Computed values

When Co2AgAl4 [R-3m, #166] is calculated with r2SCAN meta-GGA (remark: another spin order may be lower), the total spin moment is 1.72 μB/formula unit.